[r2SCAN] WO(P₂O₇) (Pnma, No. 62): calculated smallest same-k valence-to-conduction gap with SOC = 2.45 eV
[r2SCAN] Ca₈CuZn₂ (Cm, No. 8): energy above the convex hull = 90 meV atom⁻¹, cohesive energy (E_coh) = 2.16 eV/atom, volumetric mass density = 2.30 g/cm^3
[r2SCAN] V12Fe3Ni (Pmmm): elastic stiffness C11 = 370 GPa, elastic stiffness C12 = 80.1 GPa, elastic stiffness C13 = 82.3 GPa, elastic stiffness C22 = 369 GPa, elastic stiffness C23 = 80.0 GPa, elastic stiffness C33 = 366 GPa
[r2SCAN] DyMoO₄Cl(001) surface (C2/m, No. 12), Cl-terminated, with Dy, 2 O, O and Mo beneath, from the bulk band edges (remark: 4f levels left out): E_vac − E_CBM = 6.01 eV